DFT results

crystal; symmetry; case; theory; remark; result
Ti₂TaMoCo₁₂; Fmm2; -; DFT-r2SCAN; doubtful; "DOS within ~0.4 eV of EF 0.971 states/eV per atom; spin polarisation in the vicinity of the Fermi level -50.30 %; highest spin magnetic moment among all atomic sites 1.391 Bohr magnetons"
Ni₈As₂P; C2/m; -1.6% biaxial strain in the (001) plane; DFT-HSE06; -; DOS within ~0.4 eV of EF 0.313 states/eV per atom
Hf₃ZrSe₇Te; P3m1; -; TM; -; DOS within ~0.4 eV of EF 0.178 states/eV per atom
Cr2FeGa; Immm; -; DFT-r2SCAN; -; DOS within ~0.4 eV of EF 0.784 states/eV per atom
BaCaZn₂Sn₂; P-3m1; neutral antisite Sn on the Zn sublattice, 24-atom cell; DFT-HSE06; -; DOS within ~0.4 eV of EF 0.156 states/eV per atom
VPd3; Pm-3m; -; DFT-PBEsol; doubtful: the average over energy may be far from the value at the Fermi level itself, and can even change the other way; "DOS within ~0.4 eV of EF 1.008 states/eV per atom; spin polarisation in the vicinity of the Fermi level 75.53 %"
Ge₈Si₅C₃; Cm; -; r2SCAN+rVV10; -; DOS within ~0.4 eV of EF 0.103 states/eV per atom
Zr₂Ti₂Ag; Cmmm; 1 + 1 superlattice; r2SCAN+D3(BJ); -; DOS within ~0.4 eV of EF 1.044 states/eV per atom
Ag₃Au; P6₃/mmc; -; DFT-HSE06; -; "DOS within ~0.4 eV of EF 0.249 states/eV per atom; highest Γ-point phonon frequency of the simulation cell 155.8 cm^-1; ΔE_mix vs. P63/mmc Au and P63/mmc Ag -46.02 meV atom⁻¹"
Zr₄Zn₂InGa; Cmmm; -; DFT-PBEsol; -; "DOS within ~0.4 eV of EF 0.711 states/eV per atom; enthalpy of mixing ΔH_mix from the I4/mmm end members Zr₂ZnIn and Zr₂ZnGa 9.370 meV atom⁻¹"
CuNb₂S₅O; P1; -; DFT-PBEsol; -; "DOS within ~0.4 eV of EF 0.280 states/eV per atom; G_Hill 21.10 GPa; E_Hill 54.53 GPa; highest Γ-point phonon frequency of the simulation cell 650.7 cm^-1; enthalpy of mixing ΔH_mix from the P-1 end members CuNb₂O₆ and CuNb₂S₆ 31.83 meV atom⁻¹; Hill-averaged Poisson ratio 0.292"
Co2PtPd; P4/mmm; spins ferromagnetic; r2SCAN-L; -; "DOS within ~0.4 eV of EF 1.029 states/eV per atom; spin polarisation in the vicinity of the Fermi level -67.93 %; highest spin magnetic moment among all atomic sites 1.940 Bohr magnetons"
Ti₂RuAu; P4/mmm; Ta-on-Ti substitution, 1 in 16; DFT-HSE06; -; DOS within ~0.4 eV of EF 0.542 states/eV per atom
Fe3Au8; C2/m; -; DFT-PBEsol; -; "DOS within ~0.4 eV of EF 0.845 states/eV per atom; spin polarisation in the vicinity of the Fermi level -66.29 %; G_Hill 35.36 GPa; E_Hill 99.25 GPa; highest spin magnetic moment among all atomic sites 3.143 Bohr magnetons; Hill-averaged Poisson ratio 0.403"
Ta₄Cr₃C₇; R3; spins up-up-down; AM05; -; "DOS within ~0.4 eV of EF 0.551 states/eV per atom; spin polarisation in the vicinity of the Fermi level 3.30 %; highest spin magnetic moment among all atomic sites 1.033 Bohr magnetons"
BaPtZnIn; R3m; Al-on-Pt substitution, 1 in 8; r2SCAN+rVV10; -; DOS within ~0.4 eV of EF 0.520 states/eV per atom
Mg₅Ag₆Al; C2/m; -; TM; -; DOS within ~0.4 eV of EF 0.270 states/eV per atom
Pt₄Sn; C2/c; neutral Sn vacancy, 30-atom cell; DFT (LDA); -; DOS within ~0.4 eV of EF 0.687 states/eV per atom
NaLaNiCuAs2; P-6m2; +1.6% biaxial strain in the (0001) plane; r2SCAN-L; -; DOS within ~0.4 eV of EF 0.578 states/eV per atom
HfNi2Cu; I4/mmm; Zr substituting for Hf, 1 in 8; AM05; -; DOS within ~0.4 eV of EF 0.415 states/eV per atom
AuCu₄Sn₃; Pmm2; Zn-on-Au substitution, 1 in 4; DFT-PBEsol; -; DOS within ~0.4 eV of EF 0.384 states/eV per atom
AlB2-type ZrB2; P6/mmm; -; N12; -; "DOS within ~0.4 eV of EF 0.107 states/eV per atom; intraband plasma frequency ωp (isotropic average) 4.403 eV; intraband plasma energy for polarisation parallel to the basal plane 4.484 eV; free-carrier plasma energy in the c direction 4.235 eV; direction-averaged ρλ 22.92 10⁻¹⁶ Ω m²; basal-plane ρλ 22.02 10⁻¹⁶ Ω m²"
Sc2PdAg; Fm-3m; neutral Pd vacancy, 32-atom cell; LDA (VWN); -; DOS within ~0.4 eV of EF 0.931 states/eV per atom
MnFe₄PdNi₄; P4mm; -; DFT-r2SCAN; -; "DOS within ~0.4 eV of EF 0.662 states/eV per atom; spin polarisation in the vicinity of the Fermi level -56.17 %; highest spin magnetic moment among all atomic sites 3.829 Bohr magnetons"
ZrNbFe; P4/mmm; 1 + 1 superlattice; DFT-PBEsol; -; "DOS within ~0.4 eV of EF 0.862 states/eV per atom; spin polarisation in the vicinity of the Fermi level 3.00 %; highest spin magnetic moment among all atomic sites 1.039 Bohr magnetons; magnetocrystalline anisotropy energy E_MCA (positive favors an easy axis) -0.006 meV atom⁻¹; volumetric magnetocrystalline anisotropy Kmc (positive for easy axis, negative for easy plane) -0.056 MJ/m³; orbital magnetic moment μL of the most magnetic species 0.012 Bohr magnetons"
Hg5Sn3Se8; R-3m; -; EV93; -; DOS within ~0.4 eV of EF 0.297 states/eV per atom
Zr₂BTe; P6₃/mmc; neutral B vacancy, 32-atom cell; DFT-r2SCAN; -; DOS within ~0.4 eV of EF 0.408 states/eV per atom
PdAl₃; Pnma; neutral Al vacancy (site 2 of 2), 32-atom cell; DFT-PBEsol; -; DOS within ~0.4 eV of EF 0.318 states/eV per atom
IrNiCuAg₄; Cm; -; DFT-HSE06; -; "DOS within ~0.4 eV of EF 0.419 states/eV per atom; enthalpy of mixing ΔH_mix from the Cm end members IrNiCu₅ and IrNiAg₅ 38.62 meV atom⁻¹"
AlAu; P-3m1; 4 + 4 superlattice; WC; doubtful; DOS within ~0.4 eV of EF 0.318 states/eV per atom
Sc2CoSiGe; C2/m; Hf substituting for Sc (6-fold site), 1 in 12; HISS; -; DOS within ~0.4 eV of EF 0.376 states/eV per atom
Au₃Cu₂Ge; P4/mmm; -; DFT-PBEsol; -; DOS within ~0.4 eV of EF 0.326 states/eV per atom